Within PBEsol, PdPt3Ag2Ga2 in I4mm is found to have a unit-cell volume of 240.3 Å³, a number of atoms in the cell of 16 and a volume per atom of 15.02 Å³.

wurtzite MgO in P6₃mc was studied in RPBE, where its unit-cell volume (4 atoms) equals 50.00 Å³.

Within LDA, KRbAu₂O₄ in Amm2 (remark: doubtful: it relaxed to a cell whose proportions differ from the given one's by over 8%) is found to have a unit-cell volume of 293.1 Å³ and a number of formula units Z of 2.

Within PBEsol, Ti₂Nb₂VN₅ in I4mm is found to have a unit-cell volume of 193.9 Å³, a number of atoms in the cell of 20 and a volume per atom of 9.696 Å³.

Within r2SCAN, Ta₅Ga₃ in I4/mcm is found to have a unit-cell volume (Z = 4) of 530.9 Å³.

Within LDA, BaRu₂AsP in I4mm is found to have a unit-cell volume (10 atoms) of 196.2 Å³ and a volume per atom of 19.62 Å³.

Pt₁₁AsS₂₄ in R-3 was studied in rev-vdW-DF2, where its unit-cell volume (hexagonal axes) equals 1993 Å³ and its number of atoms in the cell equals 108.

Within r2SCAN+rVV10, alpha-Hg₂MoO₄ is found to have a unit-cell volume (28 atoms) of 446.6 Å³.

β-Si3N4 in P63/m was studied in PBEsol, where its unit-cell volume equals 146.7 Å³ and its number of atoms in the cell equals 14.

Within r2SCAN, Cu₃Pb in I4/mmm is found to have a unit-cell volume of 121.1 Å³, a number of formula units Z of 2 and a volume per atom of 15.13 Å³.

Within r2SCAN, LiGdCu8Sb6F48 in R-3 is found to have a unit-cell volume (hexagonal axes) of 2609 Å³, a number of formula units Z of 3 and a volume per atom of 13.59 Å³.

ZrRu6Si6 in P6/mmm was studied in PBEsol, where its unit-cell volume (Z = 1) equals 185.1 Å³ and its volume per atom equals 14.24 Å³.

Ta2WVS8 in P3m1 was studied in rev-vdW-DF2, where its unit-cell volume equals 222.8 Å³ and its number of atoms in the cell equals 12.

Within HSE06, GaAl4As4Sb in Cm is found to have a unit-cell volume of 481.9 Å³ and a number of atoms in the cell of 20.

HfZrO₄ in P2₁/c was studied in PBEsol, where its unit-cell volume (12 atoms) equals 150.4 Å³.

Within PBEsol, SrMnIrP₂ in I-4m2 is found to have a unit-cell volume (10 atoms) of 172.1 Å³ and a volume per atom of 17.21 Å³.